We ran DFT-PBEsol on Pb4Sn2S2TeSe3 in Cm and found that its average distance from Te to its 6 nearest neighbors is 3.157 Å and its average distance from Se to its 6 nearest neighbors is 3.033 Å.